When CuMnTeO$_5$F (space group Pna2$_1$) is calculated with HSE06, the largest atomic moment is 3.25 μB, the magnetisation is 0.00 T and the lead of parallel spins over the best other order is -12 meV per magnetic atom.
We ran r²SCAN on CaPd$_2$InGa (space group P4/nmm) and found that its nearest neighbours (Pd–Ga) is 2.44 Å, its nearest neighbours (Pd–In) is 2.74 Å and its nearest neighbours (Ca–Pd) is 3.29 Å.